Calculated properties

Compound, Space group, System, Method, Calculated bandgap energy [eV]
CoMgO3, R-3, -, HSE06, 2.40
InAlPBi, P2221, on the lattice of InAlPSb, HSE06, 0.34
Bi2Ba5OS, P4/mmm, -, r2SCAN, 0.83
In2Y4O, I4/mmm, -, HSE06, 0.00
Pd3MgBa2Sb4, P-4m2, -, HSE06, 0.00
Al2PSb, R3m, at 1 GPa, LDA, 0.30
AgSeO4, C2/c, -, HSE06, 1.95
RuGdPO, P4/nmm, -, HSE06, 0.00